First-principles data

1. InGaN$_{2}$ in P$\bar{4}$m2: SevenNet-l3i5+D3(BJ) (machine-learned potential) volume of the conventional unit cell (4 atoms) 54.17 Å³
2. Hf$_{2}$ZrTe$_{5}$Se in Cm: HSE06+D3(BJ) unit cell volume 494.3 Å³, number of formula units Z 2
3. GeSb$_{2}$Se$_{4}$ in I$\bar{4}$m2: DFT-LDA unit-cell volume 348.9 Å³, number of atoms in the cell 14
4. YNi$_{4}$Sb$_{2}$ in I4/mcm: DFT (r2SCAN) volume of the unit cell 446.6 Å³, number of atoms in the cell 28